Task: estimate the r2SCAN result for Zn<sub>2</sub>Pd<sub>3</sub>Mn (P4/mmm, No. 123).
Answer: volume 14 Å³ per atom

Q: What does r2SCAN+rVV10 shifted to the HSE06 gap give for K2HgSnTe2Se2 (Fmm2)?
A: The calculated onset above band gap is 0.24 eV, the onset of direct absorption at 10 per μm is 2.51 eV, the direct absorption at 589 nm is 6.1 per μm and the efficiency of an ideal solar cell 0.5 μm thick by direct absorption is 23.6 %.

Q: What does HSE06 give for Ba<sub>3</sub>AsCl<sub>3</sub> (Pm-3m, No. 221)?
A: The calculated least direct gap is 1.61 eV and the calculated band gap with spin-orbit coupling is 1.57 eV.

Q: What does HSE06 give for EuYB<sub>2</sub>O<sub>6</sub> (R-3, No. 148)?
A: The calculated least direct gap is 3.07 eV.

Q: What does r2SCAN give for the RhBO<sub>3</sub>(10-14) surface (R-3c, No. 167) (terminated by O over RhBO)?
A: The outer atoms move out from slab middle (O) is -0.03 Å.

Q: What does r2SCAN+rVV10 give for C<sub>12</sub>H<sub>32</sub>Cl<sub>2</sub>CuN<sub>4</sub>O<sub>8</sub> (P-1, No. 2)?
A: The mean Bader charge (N) is -1.09 e, the mean Bader charge (H) is 0.09 e, the mean Bader charge (Cu) is 1.00 e, the mean Bader charge (C) is 0.19 e, the mean Bader charge (O) is -1.06 e and the mean Bader charge (Cl) is 3.30 e.

Q: What does r2SCAN+rVV10 give for ZrGeTe<sub>3</sub>Se (Cmc2<sub>1</sub>, No. 36)?
A: The gap slope with pressure is -164 meV/GPa, the calculated gap slope with log volume is 3.62 eV, the calculated least direct gap slope with log volume is 3.07 eV and the hydrostatic bulk modulus is 22.2 GPa.

Task: estimate the r2SCAN+rVV10 result for Fm-3m Cs<sub>2</sub>SnCl<sub>6</sub>(110) on a Fm-3m PbSe(110) substrate.
Answer: work of separation 0.169 J/m², shortest distance across 3.31 Å and interface dipole -0.0676 eV

Q: What does r2SCAN with spin–orbit coupling give for CrMgSi<sub>2</sub>O<sub>6</sub> (C2/c, No. 15)?
A: The orbital moments (spins along b, Cr) is -0.025 μB.

Task: estimate the PBEsol result for RhIr<sub>5</sub>Si<sub>4</sub> (C2/m, No. 12) (biaxially strained by +3.6% in the (001) plane, cell otherwise fixed).
Answer: lowest optical phonon at the zone centre (negative if imaginary) 60.77 cm⁻¹

Task: estimate the r2SCAN result for GaPtO<sub>2</sub> (R-3m, No. 166).
Answer: unscreened plasma energy of free electrons 4.54 eV, least unscreened plasma energy over polarisations 0.49 eV, lowest plasmon 4.80 eV, width of clear window above plasmon 0.00 eV, sunlight absorbed by an opaque piece 55 % and daylight through a 10 nm film 66 %

Q: What does r2SCAN+rVV10 give for monolayer GaTe on Hf(0001) (remark: the sheet didn't stay whole)?
A: The unrelaxed work of separation is 1.596 J/m², the spacing is 2.562 Å, the work function of the contact is 4.544 eV and the change of vacuum level on adding the sheet is -0.263 eV.

Q: What does SOGGA11 give for Ag substituting for Ru in hcp Ru (P63/mmc) (2.78% Ag)?
A: The density of states within about 0.4 eV of the Fermi level is 0.802 states/eV per atom.

Q: What does r2SCAN with HSE06 band edges give for barium-site potassium (KBa) in Al<sub>2</sub>BaSb<sub>2</sub>O<sub>7</sub> (R32, No. 155) (in the growth limit that most favours this defect) (remark: further charges may be stable)?
A: The formation energy with Fermi level at valence band top (charge 0) is 2.37 eV and the formation energy with Fermi level at valence band top (charge -1) is 3.56 eV.

Q: What does PET-OMat-S (machine-learned potential) give for the VNbTi(110) surface (P4/nmm, No. 129) (8.9 Å slab)?
A: The surface energy is 1.8 J/m².

Task: estimate the LDA result for Ce<sub>2</sub>O<sub>2</sub>S (P-3m1, No. 164).
Answer: density of states within about 0.2 eV of the Fermi level 2.500 states/eV per atom, spin polarisation near the Fermi level 72.53 % and largest spin moment on one atom 0.775 μB